Calculated properties

1. Sr4Hf3SnO12 (space group #2), substitutional nitrogen on the oxygen site, Wyckoff position 2i (0.22, 0.28, 0.46), at the chemical potential limit that most favours the defect: r2SCAN with HSE06 band edges formation energy with Fermi level in mid gap 2.21 eV